Computed values

Task: estimate the HSE06 with spin–orbit coupling result for mobile holes (h⁺) in 2H-molybdenum(IV) selenide.
Answer: highest power factor over relaxation time (600 K) 21 ×10¹⁰ W/(m K² s) and highest power factor over relaxation time (900 K) 40 ×10¹⁰ W/(m K² s)

Task: estimate the r2SCAN with spin–orbit coupling result for holes in AgAlSnSe4 (space group I-4).
Answer: highest power factor over relaxation time (300 K) 25 ×10¹⁰ W/(m K² s), highest power factor over relaxation time (600 K) 37 ×10¹⁰ W/(m K² s) and highest power factor over relaxation time (900 K) 41 ×10¹⁰ W/(m K² s)

Task: estimate the HSE06 with spin–orbit coupling result for holes in Sc2S3 (space group C2/m).
Answer: highest power factor over relaxation time (300 K) 7.7 ×10¹⁰ W/(m K² s), highest power factor over relaxation time (600 K) 25 ×10¹⁰ W/(m K² s) and highest power factor over relaxation time (900 K) 47 ×10¹⁰ W/(m K² s)

Q: What does r2SCAN with spin–orbit coupling give for free carriers (electrons) in arsenic oxide trifluoride (AsOF3) (space group P1, #1)?
A: The highest power factor over relaxation time (300 K) is 3.8 ×10¹⁰ W/(m K² s), the highest power factor over relaxation time (600 K) is 11 ×10¹⁰ W/(m K² s) and the highest power factor over relaxation time (900 K) is 19 ×10¹⁰ W/(m K² s).